r2SCAN meta-GGA gives SrTiF5 (C2/c, no. 15) a highest zone-center phonon frequency of the computed cell of 578.9 cm^-1 and a max. atomic spin moment m_s of 0.758 μB.